Ca2Pt3CuGa4 (P-4m2) by r2SCAN => hull distance 13 meV atom⁻¹, E$_{coh}$ 4.46 eV/atom, DOS at the Fermi level 0.46 per eV per atom, Sommerfeld constant without mass enhancement 10.8 mJ/(mol K²), density ρ 9.03 g/cm3, formation energy with SOC -0.794 eV/atom
AgGaSr$_{3}$ (#63) by r2SCAN+rVV10 => hull distance 54 meV atom⁻¹, E$_{coh}$ 2.67 eV/atom, DOS at the Fermi level 0.71 per eV per atom, Sommerfeld constant without mass enhancement 8.40 mJ/(mol K²), density ρ 4.35 g/cm3
ZrPt2Si2 (P4/nmm) by r2SCAN => hull distance 52 meV atom⁻¹, E$_{coh}$ 6.24 eV/atom, DOS at the Fermi level 0.40 per eV per atom, Sommerfeld constant without mass enhancement 4.70 mJ/(mol K²), density ρ 11.06 g/cm3, formation energy with SOC -0.957 eV/atom
Lu$_{5}$OSi$_{3}$ (#140) by r2SCAN => hull distance 34 meV atom⁻¹, E$_{coh}$ 5.60 eV/atom, DOS at the Fermi level 0.49 per eV per atom, Sommerfeld constant without mass enhancement 10.35 mJ/(mol K²), density ρ 8.85 g/cm3
Al$_{4}$BaZn$_{2}$ (#65) by r2SCAN => hull distance 55 meV atom⁻¹, E$_{coh}$ 2.95 eV/atom, DOS at the Fermi level 0.37 per eV per atom, Sommerfeld constant without mass enhancement 6.09 mJ/(mol K²), density ρ 4.37 g/cm3
Co$_{2}$Pt$_{3}$Rh$_{4}$ (#12) by r2SCAN => hull distance 37 meV atom⁻¹, E$_{coh}$ 5.41 eV/atom, DOS at the Fermi level 1.02 per eV per atom, Sommerfeld constant without mass enhancement 21.69 mJ/(mol K²), density ρ 14.89 g/cm3, formation energy with SOC -0.044 eV/atom
CeP$_{2}$Pd$_{2}$ (#139) by r2SCAN => hull distance 9 meV atom⁻¹, E$_{coh}$ 4.85 eV/atom, DOS at the Fermi level 0.33 per eV per atom, Sommerfeld constant without mass enhancement 3.95 mJ/(mol K²), density ρ 8.03 g/cm3
Au$_{4}$Ba$_{2}$GaGe$_{3}$ (#115) by r2SCAN => hull distance 6 meV atom⁻¹, E$_{coh}$ 3.78 eV/atom, DOS at the Fermi level 0.43 per eV per atom, Sommerfeld constant without mass enhancement 10.0 mJ/(mol K²), density ρ 9.88 g/cm3, formation energy with SOC -0.572 eV/atom
CuPdZn (#11) by r2SCAN => hull distance 105 meV atom⁻¹, E$_{coh}$ 3.45 eV/atom, DOS at the Fermi level 0.34 per eV per atom, Sommerfeld constant without mass enhancement 2.43 mJ/(mol K²), density ρ 9.81 g/cm3
12442-type As$_{4}$Ca$_{2}$F$_{2}$Fe$_{4}$K by r2SCAN => hull distance 18 meV atom⁻¹, E$_{coh}$ 4.21 eV/atom, DOS at the Fermi level 0.41 per eV per atom, Sommerfeld constant without mass enhancement 12.5 mJ/(mol K²), density ρ 4.73 g/cm3
GaMn$_{3}$Se$_{8}$V (#160) by r2SCAN => hull distance 39 meV atom⁻¹, E$_{coh}$ 3.63 eV/atom, DOS at the Fermi level 0.40 per eV per atom, Sommerfeld constant without mass enhancement 12.2 mJ/(mol K²), density ρ 5.25 g/cm3
Ni$_{4}$Pt$_{3}$V$_{2}$ (#12) by r2SCAN => hull distance 47 meV atom⁻¹, E$_{coh}$ 5.34 eV/atom, DOS at the Fermi level 0.78 per eV per atom, Sommerfeld constant without mass enhancement 16.47 mJ/(mol K²), density ρ 13.52 g/cm3, formation energy with SOC -0.343 eV/atom
Cr3Pd12Ga (P4/mmm) by r2SCAN => hull distance 13 meV atom⁻¹, E$_{coh}$ 4.14 eV/atom, DOS at the Fermi level 1.18 per eV per atom, Sommerfeld constant without mass enhancement 44.6 mJ/(mol K²), density ρ 10.6 g/cm3
Ba$_{2}$PtZn$_{3}$ (#69) by r2SCAN => hull distance 46 meV atom⁻¹, E$_{coh}$ 2.81 eV/atom, DOS at the Fermi level 0.57 per eV per atom, Sommerfeld constant without mass enhancement 8.10 mJ/(mol K²), density ρ 6.82 g/cm3, formation energy with SOC -0.438 eV/atom
CuMg$_{2}$Rh$_{2}$Sc$_{5}$ (#127) by r2SCAN => hull distance 54 meV atom⁻¹, E$_{coh}$ 4.28 eV/atom, DOS at the Fermi level 0.78 per eV per atom, Sommerfeld constant without mass enhancement 18.3 mJ/(mol K²), density ρ 4.43 g/cm3
Cr$_{2}$Fe (#69) by r2SCAN => hull distance 231 meV atom⁻¹, E$_{coh}$ 3.65 eV/atom, DOS at the Fermi level 0.33 per eV per atom, Sommerfeld constant without mass enhancement 2.31 mJ/(mol K²), density ρ 6.83 g/cm3